Calculated properties

We ran r²SCAN+rVV10 with HSE06 band edges on fluorine substituting for tellurium (F_{Te}) in stannite-type CdCu2SnTe4 and found that its (1+/1−) level relative to the valence band maximum is 0.34 eV and its (1+/1−) level's depth below the conduction band minimum is 0.36 eV.
When Cd on Sn's site in rutile SnO2 (P42/mnm) is calculated with DD-RSH-CAM (remark: further charges may be stable), the (0/1−) level relative to the valence band maximum is 1.71 eV, the (0/1−) level's depth below the conduction band minimum is 2.44 eV, the (1−/2−) level relative to the valence band maximum is 1.97 eV and the (1−/2−) level's depth below the conduction band minimum is 2.18 eV.